DFT results

| Compound | Symmetry | Theory | Result |
|---|---|---|---|
| K2Fe2Cr3O9 | P2 | r2SCAN+U | conventional cell volume 206.2 Å³; number of atoms in the cell 16 |
| BaBiO2Br | Cmmm | r2SCAN+rVV10 | conventional cell volume (20 atoms) 461.8 Å³; volume per atom 23.09 Å³ |
| GaTiN (gallium titanium nitride) | P4/nmm | r2SCAN meta-GGA | conventional cell volume (Z = 26) 989.8 Å³ |
| CuAlW2O8 | C2/c | r2SCAN meta-GGA | conventional cell volume (Z = 4) 500.1 Å³ |
| MoMn | P4/mmm | DFT (PBEsol) | conventional cell volume (Z = 1) 26.05 Å³ |
| YVO4 (yttrium vanadium oxide) | I41/amd | PBE+U | conventional cell volume (24 atoms) 330.0 Å³ |
| NbZr3N4 | P-6m2 | PET-OMAD-S (machine-learned potential) | conventional cell volume 91.02 Å³; number of atoms in the cell 8 |
| NaLiCa2Br6 (sodium lithium calcium bromide) | R3 | r2SCAN meta-GGA | conventional cell volume (hexagonal axes) 883.8 Å³; number of formula units Z 3 |
| InGaSSe | Pmn21 | DFT-LDA | conventional cell volume 176.3 Å³; number of atoms in the cell 8 |
| MoAgAsS | P3m1 | r2SCAN+rVV10 | conventional cell volume (4 atoms) 74.36 Å³ |
| SnSi5Ge6 | Cm | r2SCAN meta-GGA | conventional cell volume (Z = 2) 537.4 Å³ |
| NiPdSi (nickel palladium silicide) | F-43m | DFT (PBE) | conventional cell volume 170.1 Å³; number of atoms in the cell 12 |